First-principles data

When NaAgCrCl6 (#5) is calculated with r²SCAN+U shifted to the HSE06 gap, the calculated absorption onset relative to the band gap is 0.02 eV, the E_onset (direct absorption, α = 10/μm) is 2.11 eV and the ideal solar cell efficiency for a 0.5 μm thick absorber with direct absorption only is 29.6 %.
We ran r²SCAN shifted to the HSE06 gap on Sr2GaSbS5 (#36) and found that its calculated absorption onset relative to the band gap is 0.38 eV, its E_onset (direct absorption, α = 10/μm) is 3.19 eV, its direct optical absorption coefficient α at λ = 589 nm is 0.00 per μm and its ideal solar cell efficiency for a 0.5 μm thick absorber with direct absorption only is 11.0 %.
When Ag2HgIBr3 (#8) is calculated with r²SCAN+rVV10 shifted to the HSE06 gap, the calculated absorption onset relative to the band gap is 0.63 eV, the E_onset (direct absorption, α = 10/μm) is 2.85 eV, the direct optical absorption coefficient α at λ = 589 nm is 0.34 per μm and the ideal solar cell efficiency for a 0.5 μm thick absorber with direct absorption only is 13.0 %.
When P (P2/m) is calculated with r²SCAN+rVV10 shifted to the HSE06 gap, the calculated absorption onset relative to the band gap is 0.25 eV, the E_onset (direct absorption, α = 10/μm) is 2.29 eV, the direct optical absorption coefficient α at λ = 589 nm is 8.8 per μm and the ideal solar cell efficiency for a 0.5 μm thick absorber with direct absorption only is 13.5 %.